Q: What does r2SCAN+U shifted to the HSE06 gap give for NiSbP2O8 (space group P21/m)?
A: The photon energy at which the direct absorption coefficient reaches 10 μm⁻¹ is 1.11 eV and the ideal solar cell efficiency η (thickness L = 0.5 μm, direct absorption) is 24.6 %.

Q: What does DFT-r2SCAN give for Sn2Pt2CaBa (space group P-3m1)?
A: The Ba 5d contribution to N(E_F) in states per eV per Ba atom is 0.58, the Ca 3d contribution to N(E_F) in states per eV per Ca atom is 0.36, the Pt 5d contribution to N(E_F) in states per eV per Pt atom is 0.40, the Sn 5s contribution to N(E_F) in states per eV per Sn atom is 0.025 and the Sn 5p contribution to N(E_F) in states per eV per Sn atom is 1.01.

Q: What does r2SCAN+rVV10 with HSE06 band edges give for a Sb-on-Se antisite defect (Sb_Se) in orthorhombic Sb2Se3 (Wyck. 4c, x/a = 0.37, y/b = 0.25, z/c = 0.55)?
A: The zero-phonon line for electron capture in charge state 0 is 0.83 eV, the relaxation energy for electron capture in charge state 0 is 0.33 eV, the mean energy of the phonons coupled to electron capture by a center of charge 0 is 14 meV, the lower-bound estimate of the Huang–Rhys parameter S for electron trapping in charge state 0 is 23.8, the configuration-coordinate crossing-point barrier for electron capture by the 0 charge state is 0.19 eV and the photoluminescence peak energy for radiative recombination of a conduction-band electron with the defect in charge state 0 is 0.50 eV.

Task: estimate the DFT-r2SCAN result for Al4CoRh2Ir (space group R-3m).
Answer: mean atomic volume 12.8 A^3/atom